DFT results

| Formula | Space group | Method | Remark | Result |
|---|---|---|---|---|
| GdWN3 | P21/m, monoclinic | DFT-r2SCAN | - | energy separation to the next valence band of the same spin 0.00 eV |
| Cr7Al45 | C2/m, monoclinic | DFT-r2SCAN | - | formation enthalpy -0.1 eV/atom |
| orthorhombic Sr2In2O5(100)/cubic NaBr(100) junction | - | r2SCAN+rVV10 | - | minimum atom–atom distance between film and substrate 2.21 angstrom |
| Ge0.38Te0.62 glass | - | r2SCAN with HSE06's shift | a learned potential made the glass | index of refraction at 1550 nm 4.468 |